{"formula": "Ac2Mn2O3Se2", "sg": "I4/mmm, tetragonal", "xc": "HSE", "calculated smallest direct band-gap energy E_g,dir [eV]": 3.16, "calculated energy gap including spin-orbit interaction [eV]": 2.68}
{"formula": "K2PaSe3", "sg": "C2/m, monoclinic", "xc": "HSE", "calculated smallest direct band-gap energy E_g,dir [eV]": 2.52}